DFT results

Crystal & Symmetry & Functional & Result \\
\hline
trigonal Ag2ScInO4 & P-3m1, No. 164 & DFT-r2SCAN & electron mass (in the ab plane) 0.43 m_e; electron mass (along c) 0.39 m_e \\
KBiHg2F8 & Pmmm & DFT-r2SCAN & electron mass (along a) 0.74 m_e; electron mass (along c) 0.75 m_e; electron mass (along b) 4.5 m_e \\
orthorhombic Tm3InS6 & Pnnm, No. 58 & DFT-r2SCAN & electron mass (along c) 0.31 m_e; electron mass (along a) 0.60 m_e; electron mass (along b) 1.6 m_e \\
trigonal ordered Cs1.5Li0.5MgCl4 & P-3m1, No. 164 & r2SCAN+rVV10 & electron mass (in the ab plane) 0.44 m_e; electron mass (along c) 0.45 m_e \\